Calculated properties

PBEsol+SOC gives AgCuF6 (space group R-3, no. 148) a total magnetic moment of 0.00 μB per formula unit.
LDA gives NiAs-type chromium monotelluride a net magnetic moment of 3.19 μB per formula unit.
PBEsol gives Co2Pd2Ni3 (space group R3m) (remark: another spin order may be lower) a total magnetic moment of 5.90 μB per formula unit.
r²SCAN gives C2SSnTi4 (space group P-6m2, no. 187) a magnetic moment of 0.00 μB/formula unit.